Computed values

SnZnCa (space group P4/nmm)
functional: DFT-r2SCAN
resistivity from phonons at 300 K (in the basal plane): 35.05 μΩ cm
resistivity from phonons at 300 K (along c): 228.1 μΩ cm
electron-phonon coupling constant λ: 0.260
electrons' mean free path at 300 K: 10.46 nm

LuYH4 (space group P4/mmm), 1 + 1 superlattice
functional: DFT-PBEsol
resistivity from phonons at 300 K (in the basal plane): 12.67 μΩ cm
resistivity from phonons at 300 K (along c): 12.74 μΩ cm
electron-phonon coupling constant λ: 0.252
electrons' mean free path at 300 K: 11.65 nm